| formula | space group | functional | longest Cu–neighbour distance in the first coordination sphere [Å] |
|---|---|---|---|
| orthorhombic CoNiAgCu intermetallic | Pmm2 | DFT (PBEsol) | 2.591 |